Formula & Symmetry & System & Functional & Calculated band-gap bowing [eV] \\
\hline
(Ag$_{0.7335}$Cu$_{0.2665}$)$_{2}$ZnSnS$_{4}$ & I$\bar{4}$2m & disordered solid solution & HSE06 & 0.54 \\
Ag1.267Cu0.733ZnSnS4 & I-42m & random alloy & HSE06 & 0.51 \\